## ZnTaO₃ (P1̄), hole carriers
HSE06+SOC results
Seebeck coefficient at 900 K (doping 1e+18 per cm³): 738 μV/K
Seebeck coefficient at 900 K (doping 1e+19 per cm³): 540 μV/K
Seebeck coefficient at 900 K (doping 1e+20 per cm³): 343 μV/K
Seebeck coefficient at 900 K (doping 1e+21 per cm³): 157 μV/K

## Ba₄AsPO (Cmcm), hole carriers
HSE06+SOC results
Seebeck coefficient at 900 K (doping 1e+18 per cm³): 662 μV/K
Seebeck coefficient at 900 K (doping 1e+19 per cm³): 470 μV/K
Seebeck coefficient at 900 K (doping 1e+20 per cm³): 284 μV/K
Seebeck coefficient at 900 K (doping 1e+21 per cm³): 136 μV/K

## CuAuIn2Se4 (I-42m), electrons
r2SCAN+SOC results
remark: The undoped crystal's own electrons and holes change the coefficient by 10 μV/K or more up to 10¹⁸ per cm³ at 300 K, up to 10¹⁹ at 600 K and up to 10¹⁹ at 900 K, and the second set's often at heavier doping and lower temperature too. Those values hang on the gap, and on giving electrons and holes the same relaxation time. r2SCAN usually makes a gap too narrow. HSE06 gives these bands a gap of 0.22 eV
Seebeck coefficient at 900 K (doping 1e+18 per cm³): -28 μV/K
Seebeck coefficient at 900 K (doping 1e+19 per cm³): -46 μV/K
Seebeck coefficient at 900 K (doping 1e+20 per cm³): -90 μV/K

## α-strontium cyanamide, hole carriers
r2SCAN+SOC results
Seebeck coefficient at 900 K (doping 1e+18 per cm³): 812 μV/K
Seebeck coefficient at 900 K (doping 1e+19 per cm³): 613 μV/K
Seebeck coefficient at 900 K (doping 1e+20 per cm³): 416 μV/K
Seebeck coefficient at 900 K (doping 1e+21 per cm³): 231 μV/K